According to DFT-r2SCAN, NaLaY6Zr2N10 (space group P-6m2) has a magnetic moment of 0.00 μB per formula unit.
At the DFT-r2SCAN level, Ni₂TaZr₃ (space group Fd3̄m) shows a magnetic moment of 0.00 μB per formula unit.
At the r2SCAN+rVV10 level, TeW (space group P6₃/m) shows a total moment μ_tot of 0.00 μB per formula unit.
At the DFT-r2SCAN level, HLiNi (space group P4/mmm) (remark: the magnetic order is undecided) shows a total moment μ_tot of 0.08 μB per formula unit.
According to DFT-PBE, Fe₉TaW₂ (space group R3̄m) has a net magnetic moment of 5.74 μB per formula unit.
According to DFT-r2SCAN, Na3Tc2PdAs3 (space group Cmme) (remark: the magnetic order is undecided) has a total magnetic moment of 0.00 μB per formula unit.
According to DFT-r2SCAN, H₇LiNa₂Si (space group C2/m) has a magnetic moment per formula unit of 0.00 μB.
At the DFT-PBEsol level, rock-salt SSc (space group Fm3̄m) shows a total spin moment per formula unit of 0.00 μB.
At the DFT-r2SCAN level, MoS₁₂WY₅ (space group C2) (remark: doubtful: a missing or small moment may come from starting with too little spin, or none; another spin order may be lower) shows a total magnetic moment per formula unit of 1.00 Bohr magnetons.
At the DFT-r2SCAN level, LiAsP2O7 (space group P1) shows a total magnetic moment of 0.00 μB per formula unit.
According to DFT-r2SCAN, Bi₂MnO₉Sr₃ (space group P3̄m1) (remark: another spin order may be lower) has a magnetic moment of 3.24 μB/formula unit.
At the r2SCAN+rVV10 level, Ac₂Ni₂Se (space group R3̄m) shows a magnetic moment of 0.34 μB/formula unit.
According to DFT-PBEsol, Ag₃Ti₂ (space group P4/nmm) has a total magnetic moment of 0.49 μB/formula unit.
At the DFT-r2SCAN level, RbIrGa4Ge2 (space group P4/mmm) shows a net moment per formula unit of 0.00 μB.
At the DFT-r2SCAN level, Ba₂C₃Sc₆Te₆ (space group P3̄1m) shows a total moment μ_tot of 0.00 μB per formula unit.
At the DFT-r2SCAN level, Ca₂P₂S₆ (space group P2₁/c) shows a net moment of 0.00 μB/formula unit.
At the DFT-r2SCAN level, Ni₃Pt₂ (space group I4/mmm) shows a total moment μ_tot of 2.88 μB per formula unit.
At the DFT-r2SCAN level, Bi2ZnO5 (space group Pbca) shows a magnetic moment of 0.00 μB/formula unit.
At the DFT-r2SCAN level, HfVSn2O8 (space group Immm) (remark: another spin order may be lower) shows a magnetic moment of 1.00 μB/formula unit.
According to HISS, CrInO₃ (space group Pnma) (remark: not the ground state) has a net moment per formula unit of 3.0 μB.
At the DFT-r2SCAN level, MnCoNi4 (space group Pmmm) shows a total spin moment per formula unit of 8.07 μB.
According to vdW-DF, CuGe₂MnSr (space group I4̄m2) (remark: other calculations of this phase find no net moment) has a total spin moment of 3.42 μB/formula unit.
According to DFT-r2SCAN, Na3CaTaO5 (space group P-1) has a magnetic moment of 0.00 μB per formula unit.
According to DFT-PBE, Ba3UAs4 (space group I-43m) has a net moment of 0.00 μB/formula unit.
At the DFT-r2SCAN level, Li2Ni3Zn4 (space group P-3m1) shows a total spin moment of 0.00 μB per formula unit.
According to DFT-r2SCAN, Heusler AlMnRh₂ has a magnetic moment per formula unit of 0.00 μB.
According to DFT-r2SCAN, Co48Si23C (space group Pm) has a total spin moment of 37.66 μB/formula unit.
According to r2SCAN+U, HfTi3O5 (space group C2) (remark: the magnetic order is undecided) has a net magnetic moment of 0.67 μB per formula unit.
At the DFT-r2SCAN level, LiCu3Cl4 (space group C2) shows a net magnetic moment of 0.00 μB/formula unit.
At the DFT-PBEsol level, FeO₆SSr₂ (space group Fm3̄m) (remark: another spin order may be lower) shows a magnetic moment of 4.06 μB per formula unit.
At the r2SCAN+rVV10 level, Br₂Mn₄Se₃ (space group P3̄m1) shows a total spin moment per formula unit of 0.00 μB.
According to DFT-r2SCAN, AmO₆PaRa₂ (space group Fm3̄m) has a total magnetic moment per formula unit of 0.00 μB.